DFT results

DFT (r2SCAN) gives NiCoMo$_{2}$ (#47) a volume of the unit cell (Z = 1) of 51.10 Å³.